* orthorhombic RhSnSbO₆ (space group Cmmm, #65): DD-r2SCANH with spin-orbit coupling calculated VBM–CBM gap 2.7 eV
* orthorhombic LaMg₅Ga₂ (space group Immm, #71): DFT (r2SCAN) Fermi-level density of states 0.36 per eV per atom
* hcp Ar (space group P6₃/mmc, #194), at 8 GPa: PBE0-1/3 calculated VBM–CBM gap 12.8 eV; vs measured: Ar (solid, Fm-3m) at ambient pressure: band gap 14.16 eV
* monoclinic Co₂PdSe₆ (space group C2/m, #12): r2SCAN+rVV10 average Bader charge of Co 0.55 e, average Bader charge of Pd 0.27 e, average Bader charge of Se -0.23 e
* orthorhombic Li₃MnO₄ (space group Pmn2₁, #31): r2SCAN+U nearest-neighbour bond length d(Mn–O) 1.69 Å, nearest-neighbour bond length d(Li–O) 1.92 Å
* trigonal TiTaCSe₂ (space group P3m1, #156): rev-vdW-DF2 volume per atom 17 Å^3/atom
* Ba2NpS4 (space group Pbam): r2SCAN+rVV10 spontaneous magnetization 0.17 T
* orthorhombic ZrIBr₂ (space group Ama2, #40): r2SCAN+rVV10 shifted to the HSE06 gap high-frequency relative permittivity 12.8, long-wavelength birefringence 3.284, Δn at 589 nm 1.922, direct absorption edge (α = 1 μm⁻¹) 0.95 eV, calculated optical absorption onset relative to E_g 0.23 eV
* monoclinic KBaCuH₄ (space group P2₁/m, #11): DFT (r2SCAN) m_e* 0.77 mₑ
* monoclinic Rb₂CaZn₂Se₄ (space group C2/m, #12): DFT (PBEsol) calculated lowest direct band-gap energy E_dir 1.789 eV
* monoclinic Tb₃ONSe₂ (space group C2/m, #12), Se vacancy (VSe), site 4i at 0.37 0 0.53, in the growth that favours it most: r2SCAN with HSE06 band edges (remark: further charges may be stable) E_form at the VBM (q = +2) -2.17 eV, E_form at the VBM (q = 0) 1.74 eV
* hexagonal TiOsP (space group P6̄2m, #189): DFT (r2SCAN) volume per atom 14 Å^3/atom